First-principles data

CrGeMoO<sub>6</sub> in P4<sub>2</sub>nm was studied in r2SCAN+U, where its gap slope with pressure equals -6.3 meV/GPa, its computed gap slope with log volume equals 1.58 eV, its computed least direct gap slope with log volume equals 1.58 eV, its log moment slope with log volume equals 0.32 and its hydrostatic bulk modulus equals 248 GPa.
La<sub>2</sub>AlP<sub>3</sub> in C2/c was studied in DFT (r2SCAN), where its gap slope with pressure equals -7.6 meV/GPa, its computed gap slope with log volume equals 0.52 eV, its computed least direct gap slope with log volume equals 1.40 eV and its hydrostatic bulk modulus equals 68.9 GPa.
K2SO3 in P-3m1 was studied in DFT (r2SCAN), where its gap slope with pressure equals 28.0 meV/GPa, its computed gap slope with log volume equals -0.92 eV, its computed least direct gap slope with log volume equals -1.38 eV and its hydrostatic bulk modulus equals 32.8 GPa.
Within r2SCAN+rVV10, CH6F6N3P in R-3m is found to have a gap slope with pressure of -17.8 meV/GPa, a computed gap slope with log volume of 0.35 eV, a computed least direct gap slope with log volume of 0.10 eV and a hydrostatic bulk modulus of 19.4 GPa.
Within r2SCAN+U, NiMnCr<sub>2</sub>O<sub>6</sub> in R3 is found to have a gap slope with pressure of 8.6 meV/GPa, a computed gap slope with log volume of -1.91 eV, a computed least direct gap slope with log volume of -1.71 eV, a log moment slope with log volume of 0.38 and a hydrostatic bulk modulus of 224 GPa.
Ba<sub>3</sub>ZnO<sub>4</sub> in R-3c was studied in DFT (r2SCAN), where its gap slope with pressure equals -5.8 meV/GPa, its computed gap slope with log volume equals 0.44 eV, its computed least direct gap slope with log volume equals -1.96 eV and its hydrostatic bulk modulus equals 76.4 GPa.
Within r2SCAN+rVV10, C26H36N2O2 in P-1 is found to have a gap slope with pressure of -76.3 meV/GPa, a computed gap slope with log volume of 0.92 eV, a computed least direct gap slope with log volume of 0.93 eV and a hydrostatic bulk modulus of 12.1 GPa.
K2S5 in P212121 was studied in r2SCAN+rVV10, where its gap slope with pressure equals -35.6 meV/GPa, its computed gap slope with log volume equals 0.64 eV, its computed least direct gap slope with log volume equals 0.76 eV and its hydrostatic bulk modulus equals 17.9 GPa.
Within DFT (r2SCAN), MnCr<sub>2</sub>HfS<sub>6</sub> in R3 is found to have a gap slope with pressure of 1.2 meV/GPa, a computed gap slope with log volume of -0.11 eV, a computed least direct gap slope with log volume of -0.63 eV, a log moment slope with log volume of 0.50 and a hydrostatic bulk modulus of 87.8 GPa.
BaPdO<sub>3</sub> in P6<sub>3</sub>mc was studied in DFT (r2SCAN), where its gap slope with pressure equals -18.5 meV/GPa, its computed gap slope with log volume equals 1.28 eV, its computed least direct gap slope with log volume equals -0.52 eV and its hydrostatic bulk modulus equals 68.9 GPa.
KPrS<sub>2</sub> in R-3m was studied in r2SCAN+rVV10 (remark: 4f levels left out), where its gap slope with pressure equals -43.9 meV/GPa, its computed gap slope with log volume equals 1.91 eV, its computed least direct gap slope with log volume equals 2.07 eV and its hydrostatic bulk modulus equals 43.6 GPa.
Within r2SCAN+U, CaLa2MoO6 in P21/c is found to have a gap slope with pressure of -0.6 meV/GPa, a computed gap slope with log volume of 0.09 eV, a computed least direct gap slope with log volume of 0.25 eV, a log moment slope with log volume of 0.23 and a hydrostatic bulk modulus of 146 GPa.